VK₂AsO₅ in P2₁/m by r²SCAN => cell volume (18 atoms) 301.1 Å³
Sn₄Mn in I4/mmm by r²SCAN => cell volume 255.0 Å³, number of formula units Z 2